Computed values

With DFT (r2SCAN), we obtain for Sc3PS2 (Immm) an unscreened plasma frequency of 5.05 eV, a r.m.s. Fermi speed of 6.45 ×10⁵ m/s, a resistivity–mean free path product (ρλ) of 13.2 ×10⁻¹⁶ Ω m², a lowest plasma frequency ω_p of 4.27 eV, a ħω_p (max) of 5.72 eV and a ρ_0λ along the best axis of 10.9 ×10⁻¹⁶ Ω m².
Calculations on CrCo2B4 (Immm) with PET-OMat-S (machine-learned potential) yield a cell volume per atom of 7.7 Å³ per atom.